Formula, Space group, Functional, Asymptotic Curie temperature [K]
KCr3O8, C2/m, r²SCAN+U, -8.7
Mn2F7, C2/c, r²SCAN+U+rVV10, 536
TlWF6, P-1, r²SCAN+U, -0.17
Ba2BiFeSe5, Pnma, r2SCAN, -70